L12 FePd3 (Pm-3m); AM05; cell volume V (4 atoms) 55.84 Å³; volume per atom 13.96 Å³